Simulation summary

| crystal | space group | method | result |
|---|---|---|---|
| HfPtCuIn | F-43m | PBEsol | volume of the unit cell (Z = 4) 266.2 Å³ |
| cubic SnSiO3 | Pm-3m, cubic | MACE-MPA-0 (machine-learned potential) | volume of the unit cell 51.98 Å³; number of formula units Z 1; volume per atom 10.40 Å³ |
| monoclinic Ba3AuAg3 | C2/m, monoclinic | r2SCAN | volume of the unit cell (Z = 4) 932.7 Å³; volume per atom 33.31 Å³ |
| tetragonal DyCuNiGe2 | I-4m2, tetragonal | MACE-MPA-0 (machine-learned potential) | volume of the unit cell 165.4 Å³; number of atoms in the cell 10 |
| monoclinic Mg4PdAu5 | C2/m, monoclinic | r2SCAN | volume of the unit cell (20 atoms) 341.0 Å³ |
| tetragonal Na2TaBiO6 | P4/mmm, tetragonal | PBE | volume of the unit cell 136.1 Å³; number of formula units Z 1; volume per atom 13.61 Å³ |
| monoclinic In3AlP3As | Pm, monoclinic | PBE | volume of the unit cell 205.0 Å³; number of formula units Z 1; volume per atom 25.62 Å³ |
| cubic BaFeO3 | Pm-3m, cubic | PET-OMat-S (machine-learned potential) | volume of the unit cell (5 atoms) 65.30 Å³ |